DFT results

Crystal	Symmetry	Method	C11 [GPa]	C12 [GPa]	C13 [GPa]	C22 [GPa]	C23 [GPa]	C33 [GPa]
Mg3In2Al	Cmmm	r²SCAN	91.2	28.8	31.9	89.3	32.0	94.4